Simulation summary

* SrTe3 in P-421m, no. 113: mTASK electron band mass 0.60 m_0
* Ti4TaN4 in I4/m, no. 87: r2SCAN (remark: metallic, and in good metals electrons carry most of the heat) Pugh's ductility index (B/G) 1.68, longitudinal wave speed c_L 8.07 km s⁻¹, S-wave velocity V_S 4.65 km s⁻¹, average elastic wave velocity v_m 5.16 km s⁻¹, θ_Debye 699 K, glass limit of κ_lat 2.0 W/m-K
* ZnHf4N3(10-10) surface in P63/mmc, no. 194: r2SCAN electron work function 3.1 eV
* Nb3MoRu2 in Cmmm, no. 65: r2SCAN average volume per atom 16 Å3/atom
* Gd3ScO6 in Cmc21, no. 36: r2SCAN shifted to the HSE06 gap refractive index n_a at 589 nm 2.04, b-axis refractive index at 589 nm 2.02, real part of the refractive index for E ∥ c at 589 nm 2.07
* Na3DyBi2S6 in C2/m, no. 12: r2SCAN average volume per atom 23 Å3/atom
* TiNi4Rh in F-43m, no. 216: r2SCAN ΔH_f -0.3 eV/atom
* BaPd2PtAs2 in I4/mmm: r2SCAN ε_2 at 3 eV excluding the intraband (Drude) term 8.8, ε_2 at 5 eV excluding the intraband (Drude) term 6.7
* La5PdIn4 in P4/mmm, no. 123: r2SCAN resistivity–mean free path product along the worst axis 36.5 ×10⁻¹⁶ Ω m²
* Rb2CaMgAs2 in P-4m2: PBEsol lowest zone-center optical phonon frequency (negative if imaginary) 62.77 cm-1
* Hf2TiPd2Al5 in P4/mbm, no. 127: r2SCAN color coordinate L* 79, a* 0.00, b* (CIELAB color) 3, C*_ab 3
* V3RhIr2 in P4/mmm, no. 123: r2SCAN color coordinate L* 84, a* -1, b* (CIELAB color) 0.00, C*_ab 2
* PuTiF7 in P21, no. 4: r2SCAN shifted to the HSE06 gap computed absorption onset relative to the band gap 0.01 eV, optical absorption edge at 10 μm⁻¹ (direct transitions only) 2.39 eV, direct contribution to the absorption coefficient at 589 nm 0.00 per μm, maximum theoretical PV efficiency for a 0.5-micrometer-thick absorber (direct absorption only) 17.0 %
* NaSn(C2O4)F·H2O in P-1, no. 2, p-type conduction: HSE06 + SOC S at carrier concentration 1e+18 cm⁻³ and T = 300 K 616 μV K⁻¹, S at carrier concentration 1e+19 cm⁻³ and T = 300 K 418 μV K⁻¹, S at carrier concentration 1e+20 cm⁻³ and T = 300 K 226 μV K⁻¹, S at carrier concentration 1e+21 cm⁻³ and T = 300 K 63 μV K⁻¹
* Sc4Ni2CuZn in R-3m, no. 166: r2SCAN η of the EFG at Zn 0.00, magnitude of C_Q(Zn) 1.60 MHz, highest NQR transition frequency for Zn 0.479 MHz
* Ca2ZrS4 in Pbam, no. 55, for T = 300 K: r2SCAN lattice thermal conductivity along the a axis 2.0 W/m-K, phonon thermal conductivity along b 1.7 W/m-K, c-axis lattice thermal conductivity 4.0 W/m-K